[r2SCAN with spin-orbit coupling] anti-K2NiF4-type Ca4Sb2O: split-off energy of the valence edge in r2SCAN = 0.555 eV, spin splitting at the valence edge in r2SCAN = 0.000 meV, Rashba coefficient of the valence edge in r2SCAN = 0.00 eV Å, spin splitting at the conduction edge in r2SCAN = 0.000 meV, Rashba coefficient of the conduction edge in r2SCAN = 0.00 eV Å